{"formula": "tetragonal Nb2CaBaO6", "sg": "P4/mmm, no. 123", "xc": "MACE-MPA-0 (machine-learned potential)", "conventional cell volume [Å³]": 137.1, "number of formula units Z": 1}